Computed values

| Crystal | Symmetry | Method | Remark | Result |
|---|---|---|---|---|
| rock-salt RbBr | Fm-3m | BEEF-vdW | - | unit cell volume (8 atoms) 356.6 Å³ |
| NaORb | P4/nmm | PBEsol | - | unit cell volume (6 atoms) 106.0 Å³; volume per atom 17.67 Å³ |
| B2 HfRu | Pm-3m | PBEsol | - | unit-cell volume 32.88 Å³; number of atoms in the cell 2 |
| rock-salt YbSe | Fm-3m | LDA | - | cell volume V 180.3 Å³; number of formula units Z 4; volume per atom 22.54 Å³ |
| Au2Cs2Se3TeZn2 | Cm | BEEF-vdW | - | cell volume (20 atoms) 660.1 Å³; volume per atom 33.01 Å³ |
| BiLaMnO6 | P312 | LDA | not the ground state | unit cell volume 121.5 Å³; number of atoms in the cell 9; volume per atom 13.50 Å³ |
| Al3Pt2 | P-3m1 | PW91 | - | volume of the unit cell (5 atoms) 82.34 Å³ |
| barium orthotitanate (Ba2TiO4) | P21/c | PET-MAD (a learned potential that was trained on r²SCAN), at its own relaxed structure and not DFT's | - | cell volume 497.6 Å³; number of atoms in the cell 28; volume per atom 17.77 Å³ |
| Fe5Ge3 | Im-3m | rVV10 | - | conventional cell volume 190.6 Å³; number of atoms in the cell 16 |
| cesium silver bismuth bromide double perovskite | - | revTPSS | - | unit cell volume (40 atoms) 1466 Å³ |
| Cd2Ga3 | R-3m | r²SCAN | - | volume of the unit cell (hexagonal axes) 305.9 Å³; number of formula units Z 3 |
| η-AuSn4 | Ccce | rVV10 | - | cell volume 544.8 Å³; number of formula units Z 4 |
| LaRbSe2 | R-3m | HSEsol | - | unit cell volume (hexagonal axes, 12 atoms) 397.6 Å³ |
| Hf6In2Mn | P-62m | r²SCAN | - | unit cell volume 190.2 Å³; number of atoms in the cell 9 |
| Cs2H6Ni | Fm-3m | r²SCAN+rVV10 | - | conventional cell volume (36 atoms) 653.8 Å³ |
| Co2Cu2Ti3 | I4/mmm | MACE-MPA-0 (machine-learned potential) | - | volume of the unit cell 192.0 Å³; number of atoms in the cell 14; volume per atom 13.71 Å³ |